Simulation summary

P63mc BeO(11-20) on I-42d SiO2(101) / r²SCAN+rVV10 / shortest film–substrate distance: 1.52 Å
Pnma TiB(001)/F-43m BAs(100) / r²SCAN+rVV10 / shortest film–substrate distance: 1.82 Å
P6_3/mmc Sr(0001)/P6_3/mmc AuSn(0001) / r²SCAN+rVV10 / shortest film–substrate distance: 3.05 Å
P213 CoSi(100) on Fm-3m PbSe(100) / r²SCAN+rVV10 / shortest film–substrate distance: 2.43 Å
Im-3m Fe(110)/I-42m Zr3GeO8(103) / r²SCAN+rVV10 / shortest film–substrate distance: 1.94 Å / potential step due to the interface dipole: 0.476 eV